First-principles data

Within DFT-r2SCAN, InNb3O6 in Pnma is found to have a conventional cell volume (40 atoms) of 474.0 Å³. Within SevenNet-l3i5 (machine-learned potential), TaMnIrAl intermetallic in F-43m, cubic is found to have a volume of the conventional unit cell of 231.3 Å³ and a number of formula units Z of 4.